Computed values

Cd3SeTe2 (#9) was studied in MACE-MPA-0+D3(BJ) (machine-learned potential), where its volume of the unit cell equals 787.0 Å³ and its number of atoms in the cell equals 24.
Within MACE-MPA-0 (machine-learned potential), TaNbCr2B4 (#8) is found to have a volume of the unit cell (32 atoms) of 320.2 Å³ and a volume per atom of 10.01 Å³.
NiGe2 (nickel digermanide) (#12) was studied in PET-OMat-S (machine-learned potential), where its volume of the unit cell (12 atoms) equals 186.2 Å³.
CdHg2S2Se (#160) was studied in WC, where its volume of the unit cell (hexagonal axes, Z = 3) equals 477.4 Å³.
Within r2SCAN+rVV10, LaSc4S6 (#5) is found to have a volume of the unit cell (Z = 2) of 454.5 Å³ and a volume per atom of 20.66 Å³.
Within PBE, MgV2O4 (#74) is found to have a volume of the unit cell (28 atoms) of 300.5 Å³ and a volume per atom of 10.73 Å³.
Within r2SCAN, MgMn2GeO6 (#146) (remark: not the ground state) is found to have a volume of the unit cell (hexagonal axes, 30 atoms) of 299.8 Å³.
Within LDA, ZnTe (F-43m) is found to have a volume of the unit cell of 218.7 Å³ and a number of atoms in the cell of 8.